| crystal | space group | functional | result |
|---|---|---|---|
| Sr2MgGa3Al4 | P-4m2 | r²SCAN | volume of the unit cell 219.1 Å³; number of atoms in the cell 10 |
| Hf2RhGe2 | P4/mbm | r²SCAN | volume of the conventional unit cell 170.6 Å³; number of formula units Z 2 |
| PbTiTeO6 | P-31c | r²SCAN | unit-cell volume (18 atoms) 253.4 Å³ |
| HfZr2S6 | P-3m1 | MACE-MPA-0 (machine-learned potential) | unit cell volume (Z = 1) 165.9 Å³; volume per atom 18.43 Å³ |
| Zr2NbO6 | P-3m1 | PBE | unit cell volume 97.50 Å³; number of atoms in the cell 9 |
| (C4H8O4)Cl2 | P-1 | r2SCAN+D4 | unit-cell volume 191.7 Å³; number of atoms in the cell 18 |
| La2Co2Si2I | I4/mmm | r²SCAN | volume of the unit cell (14 atoms) 316.8 Å³ |
| Sr3Ti2NbO9 | P-3m1 | r2SCAN+U | conventional cell volume (Z = 1) 185.5 Å³ |
| Mn3Al5 | I4/mmm | r²SCAN | volume of the unit cell 225.4 Å³; number of atoms in the cell 16 |
| CdZn4S3Se2 | I-4m2 | PBEsol | unit cell volume 429.3 Å³; number of formula units Z 2; volume per atom 21.47 Å³ |
| Ir2PtSn3 | P63/mcm | r²SCAN | unit cell volume 236.6 Å³; number of atoms in the cell 12 |
| Zn3Zr2TiN6 | P31m | PBEsol | cell volume (Z = 1) 138.8 Å³ |
| LaTeCl | P4/nmm | PET-OMAD-S (machine-learned potential) | cell volume (Z = 2) 168.8 Å³ |
| blue gold (AuIn2) | - | PBE | volume of the conventional unit cell 299.3 Å³; number of atoms in the cell 12 |
| Mg2Au8Sb | C2/m | r²SCAN | unit cell volume 400.0 Å³; number of formula units Z 2 |
| Ba2Sr3Ta4O15 | P3m1 | HSE06 | unit cell volume 330.4 Å³; number of formula units Z 1 |
| LaAuO3 | Ama2 | vdW-DF3-opt2 | unit cell volume 302.2 Å³; number of formula units Z 4 |
| Mg2Ni2Sn | P4/mbm | r²SCAN | cell volume (Z = 2) 165.8 Å³ |
| Y2WN4 | Pnma | r²SCAN | unit cell volume 431.8 Å³; number of formula units Z 4 |
| CuZr16Br31 | R3m | r2SCAN+rVV10 | cell volume V (hexagonal axes) 3554 Å³; number of formula units Z 3; volume per atom 24.68 Å³ |
| SnPtS2Se2 | P3m1 | SevenNet-l3i5+D3(BJ) (machine-learned potential) | unit cell volume (6 atoms) 125.4 Å³ |
| K2WO4 | C2/m | r²SCAN | unit cell volume (28 atoms) 511.3 Å³ |
| germanium(II) sulfide | P63mc | r²SCAN | volume of the unit cell 116.7 Å³; number of formula units Z 2; volume per atom 29.18 Å³ |
| titanium monosilicide | Cmmm | PBEsol | unit cell volume (4 atoms) 56.43 Å³ |